{"compound": "monoclinic chromium(II) fluoride", "method": "PBE+U", "conventional cell volume [Å³]": 83.40, "number of atoms in the cell": 6}